Compound	Symmetry	Theory	Result
monoclinic Cr2TiHfN4	#10	GGA-PBEsol	unit cell volume 75.16 Å³; number of formula units Z 1
cubic TaFeLaNaO6	#216	GGA-PBEsol	unit cell volume 452.5 Å³; number of atoms in the cell 40
monoclinic InSr2Ge	#11	r²SCAN+rVV10	conventional cell volume 256.6 Å³; number of atoms in the cell 8
tetragonal RuLaGe	#129	r2SCAN meta-GGA	unit cell volume (6 atoms) 133.2 Å³
orthorhombic HfMgN2	#62	r2SCAN meta-GGA	unit cell volume (16 atoms) 174.1 Å³; volume per atom 10.88 Å³
Ho5Th3S6	R-3m	r2SCAN meta-GGA	unit-cell volume (hexagonal axes) 1008 Å³; number of formula units Z 3; volume per atom 24.01 Å³
cubic Zn4B6O12Se	#217	r2SCAN meta-GGA	volume of the unit cell (Z = 2) 452.6 Å³
Mn3FeNi6	C2/m	r2SCAN meta-GGA	volume of the unit cell (20 atoms) 231.4 Å³
V2Ni9Ga	P4/mmm	r2SCAN meta-GGA	conventional cell volume 131.2 Å³; number of formula units Z 1
Ge3Sc2Se2Te4	R3m	r²SCAN+rVV10	volume of the conventional unit cell (hexagonal axes) 886.3 Å³; number of formula units Z 3
AlCu3	Pmmm	SevenNet-l3i5 (machine-learned potential)	conventional cell volume (Z = 1) 49.72 Å³
orthorhombic ZnHg2TeS2	#44	GGA-PBE	unit cell volume 329.9 Å³; number of atoms in the cell 12
Li2ZnGa2O5	Cm	HSE06 hybrid DFT	volume of the unit cell 440.8 Å³; number of formula units Z 4
cubic PbAlSc3	#221	GGA-PBEsol	cell volume 129.3 Å³; number of formula units Z 1
tetragonal CuSrGe	#109	PET-MAD-S 1.6 (machine-learned potential)	volume of the conventional unit cell 276.9 Å³; number of formula units Z 4
trigonal Ag3TlSe2	#164	GGA-PBE	unit-cell volume 182.9 Å³; number of formula units Z 1
monoclinic SbScSe2Te	#8	r²SCAN+D3(BJ)-ATM	unit cell volume 562.4 Å³; number of atoms in the cell 20
monoclinic Sn4SeS3C4N4F4	#6	rev-vdW-DF2	unit cell volume 394.9 Å³; number of atoms in the cell 20
orthorhombic Y2NaF7	#36	GGA-PBE	volume of the conventional unit cell (40 atoms) 585.2 Å³
cubic HfAg3NaS4	#215	optB88-vdW	volume of the conventional unit cell (9 atoms) 232.9 Å³
rhombohedral VS2	#160	r²SCAN+rVV10	cell volume (hexagonal axes, 9 atoms) 158.6 Å³
orthorhombic SrSi2O5	#62	r²SCAN+rVV10	conventional cell volume 433.9 Å³; number of formula units Z 4
tetragonal ZnAgAu2Sc2Mg2	#115	r²SCAN+SOC	cell volume 144.9 Å³; number of formula units Z 1
orthorhombic NbTiGe4	#38	PET-OMAD-S (machine-learned potential)	conventional cell volume 191.4 Å³; number of atoms in the cell 12; volume per atom 15.95 Å³
orthorhombic Cd2PbSeTe2	#44	PET-OMAD-S (machine-learned potential)	cell volume V 427.8 Å³; number of formula units Z 2
tetragonal HfRb2Cl4Br2	#139	r2SCAN meta-GGA	unit cell volume (Z = 2) 561.8 Å³
monoclinic Na3AgP2O8	#12	r2SCAN meta-GGA	volume of the conventional unit cell (28 atoms) 331.8 Å³; volume per atom 11.85 Å³
tetragonal Ga2AgLiSe4	#82	HSE06+D3	cell volume V (Z = 2) 368.0 Å³
orthorhombic MgYRbTe3	#63	r²SCAN+rVV10	unit cell volume (24 atoms) 846.2 Å³
CuGaSnS4	Imma	r2SCAN meta-GGA	unit cell volume (28 atoms) 540.4 Å³
HfMo2TiN2	Pm	r²SCAN+SOC	volume of the unit cell 76.28 Å³; number of formula units Z 1; volume per atom 12.71 Å³
orthorhombic BeSeO3·H2O	#19	r2SCAN meta-GGA	cell volume V (Z = 4) 329.0 Å³; volume per atom 10.28 Å³